Computed values

| Compound | Symmetry | Method | Remark | Result |
|---|---|---|---|---|
| Ta2PdAu3 | P4mm | optB88-vdW | - | unit-cell volume 103.2 Å³; number of atoms in the cell 6; volume per atom 17.20 Å³ |
| Mo5Nb4Ta | P4/mmm | DFT-PBEsol | - | unit cell volume 163.0 Å³; number of formula units Z 1 |
| Al2Ni2Co | Imm2 | DFT-PBE | - | unit cell volume (Z = 2) 120.4 Å³; volume per atom 12.04 Å³ |
| Ga2InMg9 | P4/mmm | DFT-r2SCAN | - | volume of the conventional unit cell 249.0 Å³; number of formula units Z 1 |
| AlGa2As2Sb | P3m1 | DFT-PBEsol | - | conventional cell volume 148.0 Å³; number of formula units Z 1 |
| AlPtNb6 | Pm-3 | PET-MAD-S 1.6 (machine-learned potential) | - | conventional cell volume (8 atoms) 139.7 Å³; volume per atom 17.46 Å³ |
| CdMg2Sb2 | P-4m2 | DFT-r2SCAN | - | volume of the unit cell (Z = 1) 146.6 Å³; volume per atom 29.33 Å³ |
| Ti3NSe | Cmcm | SevenNet-0 (machine-learned potential) | - | unit cell volume 276.0 Å³; number of formula units Z 4 |
| Ag3Ca2BaO6 | C2/m | DFT-r2SCAN | - | unit cell volume (24 atoms) 350.1 Å³ |
| SnHf2S3Se3 | P3m1 | vdW-DF-C09 | - | unit cell volume 206.3 Å³; number of formula units Z 1 |
| MnBi2CuO6 | C2/m | HISS | not the ground state | volume of the conventional unit cell (20 atoms) 241.0 Å³ |
| Fe3O12H5P2 | Cm | r2SCAN+U+rVV10 | - | unit cell volume (44 atoms) 499.8 Å³; volume per atom 11.36 Å³ |
| Ru3PuB2 | P6/mmm | DFT-r2SCAN | - | volume of the unit cell 78.36 Å³; number of formula units Z 1; volume per atom 13.06 Å³ |
| Ti4CoAl7 | Imm2 | MACE-MPA-0 (machine-learned potential) | - | volume of the unit cell (24 atoms) 366.3 Å³; volume per atom 15.26 Å³ |
| C5H4I2OS2 | C2/c | SevenNet-0+D3(BJ) (machine-learned potential) | - | conventional cell volume 847.2 Å³; number of formula units Z 4 |
| AlBa | Cmcm | DFT-PBEsol | - | unit cell volume 285.4 Å³; number of formula units Z 4 |
| Re4Si7 | Cm | DFT-HSE06 | - | unit cell volume (Z = 4) 596.6 Å³ |
| RuPtAgAl | F-43m | PET-OMat-S (machine-learned potential) | - | cell volume V 242.4 Å³; number of atoms in the cell 16; volume per atom 15.15 Å³ |
| Pb2CaS3 | I4/mmm | DFT-HSE06 | - | volume of the conventional unit cell (Z = 2) 307.0 Å³; volume per atom 25.59 Å³ |
| MnNi7 | Fm-3m | DFT-HSE06 | - | volume of the conventional unit cell (32 atoms) 362.2 Å³ |
| ScAlO3 | R3c | RPBE | - | cell volume V (hexagonal axes) 305.9 Å³; number of atoms in the cell 30 |
| SnIr2LaSi | I4mm | DFT-HSE06 | - | unit cell volume 195.6 Å³; number of atoms in the cell 10 |
| AlGa2N2P | Imm2 | HISS+SOC | - | unit cell volume 161.4 Å³; number of formula units Z 2 |
| Tl2VCl5 | P4/mmm | r2SCAN+U | - | unit cell volume (Z = 1) 233.7 Å³ |